## triclinic RbHSeO₃ (space group P1, No. 1)
r2SCAN meta-GGA results
conventional cell volume: 104.8 Å³
number of formula units Z: 1
volume per atom: 17.47 Å³

## rhombohedral SnPb₄S₄Se (space group R3̄m, No. 166)
GAM results
conventional cell volume (hexagonal axes): 872.5 Å³
number of formula units Z: 3

## orthorhombic In₂BAs₂Sb (space group Imm2, No. 44)
r²SCAN-L results
conventional cell volume: 297.8 Å³
number of formula units Z: 2

## BaCd3Te4 (space group P4/mmm)
r²SCAN+D4 results
conventional cell volume: 259.0 Å³
number of formula units Z: 1

## trigonal HfTl₂F₆ (space group P3̄m1, No. 164)
r²SCAN0 results
conventional cell volume: 156.2 Å³
number of formula units Z: 1

## tetragonal W₂Hf₂SrS₆ (space group P4/mmm, No. 123)
DFT (PBEsol) results
conventional cell volume (Z = 1): 211.9 Å³
volume per atom: 19.26 Å³

## tetragonal SnCa₂SrO (space group P4/mmm, No. 123)
vdW-DF-cx results
conventional cell volume: 117.8 Å³
number of formula units Z: 1

## tetragonal CdMgLi₂P₂ (space group P4̄m2, No. 115)
r2SCAN meta-GGA results
conventional cell volume (6 atoms): 110.4 Å³
volume per atom: 18.41 Å³

## rhombohedral TcMgF₆ (space group R3̄, No. 148)
r2SCAN meta-GGA results
remark: doubtful: two programs disagree under PBEsol
conventional cell volume (hexagonal axes, 24 atoms): 306.6 Å³

## monoclinic SnSiGe₈C₂ (space group Cm, No. 8)
DFT (PBEsol) results
conventional cell volume: 468.9 Å³
number of formula units Z: 2

## orthorhombic Sn₂Cu₃Ni₃ (space group Pmm2, No. 25)
PET-OMat-S (machine-learned potential) results
conventional cell volume (Z = 1): 108.7 Å³

## orthorhombic PtLi₂Sr (space group Cmcm, No. 63)
r2SCAN meta-GGA results
conventional cell volume: 362.5 Å³
number of formula units Z: 4

## hexagonal CdAgC₁₂ (space group P6/mmm, No. 191)
DFT (PBE) results
conventional cell volume: 218.5 Å³
number of formula units Z: 1
volume per atom: 15.61 Å³

## NaBa4B10O18ClF2 (space group P21/c)
r2SCAN meta-GGA results
conventional cell volume: 885.6 Å³
number of formula units Z: 2

## tetragonal Sr₂OTe (space group P4/nmm, No. 129)
r2SCAN meta-GGA results
conventional cell volume: 219.0 Å³
number of atoms in the cell: 8

## hexagonal Rb₂O₂ (dirubidium peroxide) (space group P6̄2m, No. 189)
r2SCAN meta-GGA results
conventional cell volume: 252.1 Å³
number of atoms in the cell: 12
volume per atom: 21.01 Å³

## orthorhombic AlIr₇ (space group Immm, No. 71)
PET-MAD-S 1.6 (machine-learned potential) results
conventional cell volume (16 atoms): 225.6 Å³

## orthorhombic CdPd₂Sr₂ (space group Immm, No. 71)
r2SCAN meta-GGA results
conventional cell volume (10 atoms): 254.3 Å³

## trigonal Ti₄LiNaO₆ (space group P3̄m1, No. 164)
DFT (PBE) results
conventional cell volume: 120.3 Å³
number of formula units Z: 1
volume per atom: 10.02 Å³

## cubic Ti₄C₃N (space group Pm3̄m, No. 221)
DFT (PBEsol) results
conventional cell volume (8 atoms): 78.14 Å³

## 2H-stannic sulfide
PBE+D3(BJ) results
conventional cell volume (Z = 1): 67.67 Å³

## monoclinic Sn₃NbS₂Se₆ (space group P2/m, No. 10)
r²SCAN+rVV10 results
conventional cell volume (12 atoms): 300.0 Å³

## tetragonal ordered Zr₀.₅Hf₀.₅O₂ (space group P4̄m2, No. 115)
r2SCAN meta-GGA results
conventional cell volume: 67.15 Å³
number of atoms in the cell: 6

## ScIrGa2 (space group Cmcm)
HSE06 hybrid DFT results
conventional cell volume: 269.8 Å³
number of atoms in the cell: 16
volume per atom: 16.86 Å³

## hexagonal Pd₂SbTe (space group P6̄m2, No. 187)
r²SCAN+rVV10 results
conventional cell volume: 84.12 Å³
number of formula units Z: 1
volume per atom: 21.03 Å³

## monoclinic V₅KSe₈ (space group C2/m, No. 12)
DFT (PBEsol) results
conventional cell volume: 518.0 Å³
number of atoms in the cell: 28

## hexagonal Cu₃Pt₂ (space group P6₃/mmc, No. 194)
PET-OMat-S (machine-learned potential) results
conventional cell volume: 161.3 Å³
number of atoms in the cell: 10

## CdI2-type platinum(IV) selenide
DFT-LDA results
conventional cell volume: 57.50 Å³
number of atoms in the cell: 3

## orthorhombic zinc silicon nitride
r²SCAN+D3(BJ)-ATM results
conventional cell volume: 163.3 Å³
number of formula units Z: 4

## Mg2SnGeO6 (space group R3)
DFT (PBE) results
conventional cell volume (hexagonal axes): 323.5 Å³
number of atoms in the cell: 30

## orthorhombic Ru₃TaSc₂Si₃ (space group Amm2, No. 38)
DFT (PBEsol) results
conventional cell volume (Z = 2): 267.6 Å³

## tetragonal PdSi₂ (space group I4/mcm, No. 140)
HSEsol results
conventional cell volume (12 atoms): 173.3 Å³